Computed values

Within PET-OMat-S (machine-learned potential), CsCl3 in R-3m is found to have a unit cell volume (hexagonal axes, 12 atoms) of 422.0 Å³.
Within DFT-r2SCAN, Ni7Rh4H4 in I4/mmm is found to have a unit cell volume (30 atoms) of 277.5 Å³ and a volume per atom of 9.250 Å³.
Within DFT-r2SCAN, WCo2 in Cmcm is found to have a unit cell volume (Z = 4) of 142.5 Å³.
zeta-C3Ta4 in R-3m, #166 was studied in DFT-r2SCAN, where its unit cell volume (hexagonal axes, Z = 3) equals 257.9 Å³.
AsBa3O4RhSc in P4/nmm, #129 was studied in r²SCAN+rVV10, where its unit cell volume (20 atoms) equals 371.2 Å³ and its volume per atom equals 18.56 Å³.
Co2GePSr in I4mm, #107 was studied in DFT-r2SCAN, where its unit cell volume equals 171.3 Å³ and its number of formula units Z equals 2.
Within PET-OMat-S (machine-learned potential), FeTi2V3 in R-3m, #166 is found to have a unit cell volume (hexagonal axes) of 256.6 Å³, a number of atoms in the cell of 18 and a volume per atom of 14.25 Å³.
Within DFT-r2SCAN, hexagonal MnNiSi is found to have a unit cell volume of 71.46 Å³ and a number of atoms in the cell of 6.
Within DFT-PBEsol, CGeSn2 in Cm, #8 is found to have a unit cell volume (8 atoms) of 149.5 Å³.
Within PW91, CoNiGe2Si2 in R-3m is found to have a unit cell volume (hexagonal axes) of 260.0 Å³, a number of formula units Z of 3 and a volume per atom of 14.45 Å³.
Ga2SSe in Imm2, #44 was studied in r²SCAN+D3(BJ), where its unit cell volume equals 737.4 Å³ and its number of formula units Z equals 8.
SnNbO4 in Cm was studied in r²SCAN+rVV10, where its unit cell volume equals 314.9 Å³ and its number of atoms in the cell equals 24.
Within DFT-r2SCAN, TiGe5 in Cmcm is found to have a unit cell volume (24 atoms) of 470.9 Å³.
CaO16S16Zn31 in C2, #5 was studied in r²SCANh, where its unit cell volume equals 1965 Å³ and its number of atoms in the cell equals 128.
Within r²SCANh, H4TeY2 in P-3m1, #164 is found to have a unit cell volume of 96.67 Å³ and a number of formula units Z of 1.
Within DFT-PBEsol, ScGaO3 in R-3 is found to have a unit cell volume (hexagonal axes, 30 atoms) of 321.4 Å³.
Within DFT-r2SCAN, C2HfW in P6_3/mmc, #194 is found to have a unit cell volume of 89.44 Å³ and a number of atoms in the cell of 8.
Within rVV10, 1T-vanadium disulfide in P-3m1, #164 is found to have a unit cell volume (Z = 1) of 53.01 Å³.
Within vdW-DF2, C2TaTi in R-3m, #166 is found to have a unit cell volume (hexagonal axes, Z = 6) of 272.5 Å³ and a volume per atom of 11.35 Å³.
Within PET-OMAD-S (machine-learned potential), Mg5Ta4 in I4/mmm, #139 is found to have a unit cell volume (Z = 2) of 351.3 Å³.
tetragonal SrC2 in I4/mmm was studied in DFT-PBE, where its unit cell volume equals 116.1 Å³, its number of atoms in the cell equals 6 and its volume per atom equals 19.35 Å³.
potassium hexafluorophosphate in Fm-3m, #225 was studied in optB88-vdW, where its unit cell volume (32 atoms) equals 609.0 Å³.
iron disilicide in P6/mmm, #191 was studied in DFT-PBE (remark: doubtful), where its unit cell volume equals 36.64 Å³, its number of formula units Z equals 1 and its volume per atom equals 12.21 Å³.
Within DFT-PBEsol, AlCu3 in Pm-3n, #223 is found to have a unit cell volume of 97.10 Å³ and a number of atoms in the cell of 8.
NiTi in P-3 was studied in PET-OMAD-S (machine-learned potential), where its unit cell volume equals 235.3 Å³ and its number of atoms in the cell equals 18.
Al3GeRu4 in Pmmm, #47 was studied in DFT-PBEsol, where its unit cell volume (Z = 1) equals 105.6 Å³.
C2Mo2Ti in C2/c, #15 was studied in r²SCAN+rVV10, where its unit cell volume equals 232.4 Å³ and its number of formula units Z equals 4.
Within DFT-r2SCAN, InGaF6 in R-3 is found to have a unit cell volume (hexagonal axes) of 313.0 Å³ and a number of formula units Z of 3.
Within r²SCAN+D3(BJ), BiCdF8Sb in Cm, #8 is found to have a unit cell volume of 336.4 Å³ and a number of formula units Z of 2.
GaN3Sc2 in I4/mmm, #139 was studied in PET-OMat-S (machine-learned potential), where its unit cell volume (12 atoms) equals 132.9 Å³.
C2MoU in Pnma, #62 was studied in DFT-r2SCAN, where its unit cell volume (16 atoms) equals 202.9 Å³.
Cu2HgSe3SnTe in Cm, #8 was studied in DFT-PBEsol, where its unit cell volume (16 atoms) equals 407.6 Å³.